Calculated properties

At the r2SCAN level, the calcium beryllium boride CaBeB14 (space group No. 74) shows a V/N of 7.7 Å³/atom. At the r²SCAN+rVV10 level, Mn2Te2Se (space group No. 166) shows a V/N of 24.2 Å³/atom. According to r²SCAN+rVV10, the Ag-Au-Cd-In compound AgAu6Cd2In (space group No. 47) (spin-unpolarized) has a V/N of 18.0 Å³/atom. According to r2SCAN, the gallium aluminum phosphide GaAlP2 (space group No. 115) (pressurized to 1.5 GPa) has a V/N of 20.0 Å³/atom.